Crystal & Space group & Theory & Result \\
\hline
Ba2 O6 Sn1 Ti1 & P4/mmm, No. 123 & rigid-ion Morse (force field) & unit cell volume 134.4 Å³; number of formula units Z 1 \\
O1 S1 Th1 & P4/nmm, No. 129 & PBEsol & unit-cell volume 103.8 Å³; number of formula units Z 2; volume per atom 17.29 Å³ \\
kotoite (Mg$_{3}$(BO$_{3}$)$_{2}$) & - & r2SCAN+rVV10 & volume of the conventional unit cell (Z = 2) 202.4 Å³ \\
Re1 Si1 Ta1 & P$\bar{6}$2m, No. 189 & r2SCAN+SOC & conventional cell volume 132.5 Å³; number of formula units Z 3; volume per atom 14.73 Å³ \\
Ti4GaSnN2 & P-6m2 & r2SCAN+SOC & conventional cell volume 108.6 Å³; number of atoms in the cell 8 \\
Cd2HgS2Se & Cm & PET-MAD-S 1.6 (machine-learned potential) & unit cell volume (12 atoms) 321.0 Å³ \\
Hf7 Si1 & I4/mmm, No. 139 & MACE-MPA-0 (machine-learned potential) & unit cell volume (Z = 2) 333.4 Å³ \\
Ga2 Ge1 Te4 & I$\bar{4}$, No. 82 & B3PW91 & unit cell volume 482.3 Å³; number of formula units Z 2 \\
CeNi4Ga & Cmmm & r2SCAN & conventional cell volume 167.5 Å³; number of atoms in the cell 12 \\
α-CuSCN & - & AM05 & volume of the conventional unit cell 513.3 Å³; number of formula units Z 8; volume per atom 16.04 Å³ \\
Cu1 Ga1 Se4 Zn2 & Amm2, No. 38 & PBEsol & volume of the unit cell 354.3 Å³; number of formula units Z 2 \\
Ac1 Rb2 S3 Te1 Y1 & Pm, No. 6 & PBEsol & conventional cell volume (Z = 1) 252.6 Å³ \\
Hf1 Se3 Sr1 & P$\bar{1}$, No. 2 & PET-MAD-S 1.6 (machine-learned potential) & cell volume V 282.1 Å³; number of formula units Z 2 \\
P1 Sb1 Si1 Zn1 & Cc, No. 9 & PBEsol & cell volume V (16 atoms) 359.2 Å³ \\
P4 Sc3 Zr1 & Pm$\bar{3}$m, No. 221 & r2SCAN & unit cell volume 149.2 Å³; number of formula units Z 1 \\
beta-SrAl$_{2}$O$_{4}$ & P6$_{3}$22, No. 182 & MS2 & volume of the conventional unit cell 195.9 Å³; number of atoms in the cell 14; volume per atom 13.99 Å³ \\
Cs2 O8 Se2 Sr1 & R$\bar{3}$m, No. 166 & r2SCAN0+SOC & volume of the unit cell (hexagonal axes) 687.5 Å³; number of formula units Z 3; volume per atom 17.63 Å³ \\
MgSiO$_{3}$ ilmenite & - & r2SCAN & unit cell volume (hexagonal axes) 262.2 Å³; number of atoms in the cell 30 \\
stephanite (Ag$_{5}$SbS$_{4}$) & - & HSE06 & unit-cell volume (40 atoms) 878.0 Å³ \\
Cu4 Hf3 Si2 & P$\bar{6}$2m, No. 189 & PET-MAD-S 1.6 (machine-learned potential) & unit-cell volume 134.1 Å³; number of atoms in the cell 9 \\
wurtzite InN & P63mc & r2SCAN & unit cell volume 62.59 Å³; number of formula units Z 2 \\
Au1 Pt5 & Cmmm, No. 65 & r2SCAN & unit cell volume (12 atoms) 188.1 Å³ \\
Ca2 Rh1 Si2 & C2/m, No. 12 & r2SCAN & volume of the unit cell 411.2 Å³; number of formula units Z 4 \\
In2GeHfO7 & Cm & SevenNet-0 (machine-learned potential) & unit-cell volume 319.4 Å³; number of atoms in the cell 22; volume per atom 14.52 Å³ \\
Sc2GaAlS6 & R3 & PET-OMAD-S+D3(BJ) (machine-learned potential) & volume of the unit cell (hexagonal axes) 557.8 Å³; number of atoms in the cell 30 \\
Cr3 Na5 O6 & R$\bar{3}$m, No. 166 & r2SCAN & unit-cell volume (hexagonal axes, Z = 3) 522.5 Å³ \\
Al6 As1 N2 P3 & P3m1, No. 156 & PBEsol & conventional cell volume (Z = 1) 205.8 Å³ \\
C2 O6 Zr1 & Fdd2, No. 43 & r2SCAN+rVV10 & unit cell volume 1656 Å³; number of atoms in the cell 144 \\
C$_{3}$H$_{5}$AuClN & P2$_{1}$/m, No. 11 & r2SCAN+D3(BJ) & unit cell volume 264.6 Å³; number of formula units Z 2; volume per atom 12.03 Å³ \\
rutile CrO$_{2}$ & P4$_{2}$/mnm, No. 136 & r2SCAN+U & unit-cell volume 56.88 Å³; number of atoms in the cell 6 \\
Ta & Fm$\bar{3}$m, No. 225 & MS2 & unit cell volume (4 atoms) 72.73 Å³ \\
Mg1 O7 Si2 Sn1 & C2, No. 5 & PBEsol & volume of the unit cell (22 atoms) 248.9 Å³ \\